DFT results

Li2ZnIn2S5 in P-1 was studied in r2SCAN+rVV10, where its total spin moment equals 0.00 μB per formula unit.

Within r²SCAN, PbBi7V8O32 in P1 is found to have a total spin moment of 0.00 μB per formula unit.

Cu3PSe4 (copper selenophosphate) in P-43m was studied in r2SCAN+rVV10, where its total spin moment equals 0.00 μB per formula unit.

Co2Ni3P3 in I4/mmm was studied in r²SCAN, where its total spin moment equals 0.00 μB per formula unit.

Within r²SCAN, Zr4V4Ge3Si in Pmmn is found to have a total spin moment of 0.00 μB per formula unit.

NpTaO4 in P2/c was studied in r²SCAN, where its total spin moment equals 0.00 μB per formula unit.

Within r2SCAN+rVV10, Na2Sn2O3 in I213 is found to have a total spin moment of 0.00 μB per formula unit.

ReNi7 in Fm-3m was studied in GGA-PBEsol, where its total spin moment equals 2.10 μB per formula unit.

Within PBE+U, mullite-type Bi2Fe4O9 (remark: in its own antiferromagnetic order) is found to have a total spin moment of 0.00 μB per formula unit.

Within r2SCAN+rVV10, AgScSeS in R3m is found to have a total spin moment of 0.00 μB per formula unit.

Within r²SCAN, Ca2Fe2Ge2C in C2/m is found to have a total spin moment of 0.00 μB per formula unit.

ScInMoO6 in Pbcn was studied in r²SCAN, where its total spin moment equals 0.00 μB per formula unit.

Within HSE, Cs3TaS4 in P213 is found to have a total spin moment of 0.00 μB per formula unit.

Within r²SCAN, Fe2RhO4 in Fd-3m (remark: another spin order may be lower) is found to have a total spin moment of 9.81 μB per formula unit.

Within GGA-PBEsol, ZnMn2TiO6 in R3 (remark: another spin order may be lower) is found to have a total spin moment of 2.0 μB per formula unit.

Within r²SCAN, Ba3B2N4 (barium nitridoborate) in P212121 is found to have a total spin moment of 0.00 μB per formula unit.